DFT results

crystal & space group & case & theory & result \\
\hline
cubic tin telluride & Pm$\bar{3}$m & - & r²SCAN+rVV10 & band centre from the Fermi level (filled shells, Te 5p) -2.51 eV \\
monoclinic As1 S2 Sb2 & C2/m & vacancy on the arsenic sublattice (V$_\text{As}$), at the chemical potential limit most favorable to the defect & r²SCAN+rVV10 with HSE06 band edges & formation energy with Fermi level in mid gap 1.31 eV \\